First-principles data

Compound, Symmetry, Theory, Remark, Result
B1 lead monotelluride, -, PBEsol, -, unit cell volume (Z = 4) 266.5 Å³; volume per atom 33.31 Å³
BaSrNH, "P63mc, #186", r2SCAN+rVV10, -, unit cell volume (8 atoms) 167.5 Å³; volume per atom 20.94 Å³
SnSi3O8, C2, PBEsol, -, unit cell volume 375.1 Å³; number of formula units Z 2
Rb2CdSiSe4, I-42m, r2SCAN, -, unit cell volume 472.5 Å³; number of formula units Z 2
ludwigite-type Ni2FeO2(BO3), -, r2SCAN+U, -, unit cell volume (36 atoms) 339.5 Å³; volume per atom 9.430 Å³
Ta2AgAl5, "P4/mmm, #123", BEEF-vdW, -, unit cell volume (8 atoms) 132.9 Å³; volume per atom 16.61 Å³
TaNb2Mo5C8, Pm, r2SCAN, -, unit cell volume (Z = 1) 172.6 Å³; volume per atom 10.79 Å³
Ca2AuSb, Fm-3m, r2SCAN, -, unit cell volume 421.9 Å³; number of atoms in the cell 16
SeO2, P42/mbc, optB86b-vdW, -, unit cell volume (24 atoms) 353.3 Å³
CdZnTe2, "P63mc, #186", AM05, -, unit cell volume 254.8 Å³; number of formula units Z 2; volume per atom 31.86 Å³
Sr2ScO3Cl, "P4/nmm, #129", PBEsol, -, unit cell volume (14 atoms) 230.8 Å³
MnFePtCo, Imm2, HSE12s, doubtful: it relaxed to a cell whose proportions differ from the given one's by over 8%, unit cell volume (8 atoms) 118.0 Å³
In3Al2As2Sb3, "R3m, #160", PBE, -, unit cell volume (hexagonal axes) 932.6 Å³; number of atoms in the cell 30
Al2Cu, I41/amd, PBEsol, -, unit cell volume 177.3 Å³; number of atoms in the cell 12; volume per atom 14.78 Å³
Ru5AlGe4, "P4/mmm, #123", r2SCAN, -, unit cell volume (10 atoms) 135.1 Å³
KAuTe, "Ibam, #72", r2SCAN, -, unit cell volume (Z = 8) 843.1 Å³
rock-salt lead monoselenide, -, r2SCAN+rVV10, -, unit cell volume 231.5 Å³; number of atoms in the cell 8
Ca2La2N3I, R-3m, HSE06, -, unit cell volume (hexagonal axes) 493.0 Å³; number of formula units Z 3
C18H16CdN14O2, "P-1, #2", r2SCAN+rVV10, -, unit cell volume 480.9 Å³; number of formula units Z 1
CeCo2Al8, "Pbam, #55", r2SCAN, -, unit cell volume 703.6 Å³; number of formula units Z 4; volume per atom 15.99 Å³
In2GaF5, "I4mm, #107", rVV10, -, unit cell volume (16 atoms) 318.1 Å³
LiVPd2, P4/mmm, HSE06, -, unit cell volume (4 atoms) 54.34 Å³
Ba2ZrTiO6, "P4/mmm, #123", rigid-ion Morse (force field), -, unit cell volume 138.5 Å³; number of formula units Z 1; volume per atom 13.85 Å³
ErPtAs, "P63mc, #186", PBE, -, unit cell volume 120.2 Å³; number of atoms in the cell 6; volume per atom 20.04 Å³
NiAg6, "I4/mmm, #139", PET-OMat-S (machine-learned potential), -, unit cell volume (Z = 2) 234.3 Å³; volume per atom 16.74 Å³
PtP2O2, "R-3m, #166", r2SCAN+rVV10, -, "unit cell volume (hexagonal axes, Z = 3) 232.8 Å³; volume per atom 15.52 Å³"
Li3PSe4, I-42m, SevenNet-0 (machine-learned potential), -, unit cell volume 382.7 Å³; number of formula units Z 2
CrN, I4/mmm, PET-OMat-S (machine-learned potential), -, unit cell volume 35.17 Å³; number of formula units Z 2
WFeB2, "Pmc21, #26", r2SCAN, -, unit cell volume 74.80 Å³; number of formula units Z 2
wurtzite-derived cadmium tin nitride, -, r2SCAN+rVV10, -, unit cell volume 247.5 Å³; number of atoms in the cell 16
Al5N4As, R-3m, HSE06, -, unit cell volume (hexagonal axes) 306.5 Å³; number of atoms in the cell 30
KZr5S8, "C2/m, #12", r2SCAN, -, unit cell volume 619.9 Å³; number of formula units Z 2